First-principles data

amorphous La60Hf40 oxynitride with 7% N; r2SCAN+rVV10 (remark: a learned potential made the glass); ρ 7.421 g/cc; elastic modulus 95.036 GPa; average cation coordination 6.411; average nearest-neighbor bond length 2.342 Å; per-atom formation energy -3.577 eV per atom
La3Pt6Zn2 in No. 229; r²SCAN; reflectivity at 450 nm 46 %; reflectivity at 550 nm 47 %; reflectivity at 633 nm 58 %; reflectivity at 650 nm 59 %
gamma-TiAl in P4/mmm, dilute Ru solute; r²SCAN (remark: it replaces Al); solution energy E_sol at solute saturation 0.56 eV; solute-induced volume change -3.9 Å³ per solute atom
Ce3BeCrS7 in No. 173, at 600 K; r²SCAN; lattice heat conductivity 1.3 W/(m K); isotopically pure lattice thermal conductivity 1.3 W/(m K); lattice thermal conductivity at a crystallite size of 100 nm 1.0 W/(m K); lattice heat diffusivity 0.71 mm²/s; volumetric specific heat at constant volume 1.85 MJ/(m³ K); heat-capacity-weighted relative anharmonic linewidth (% of phonon frequency) 3.4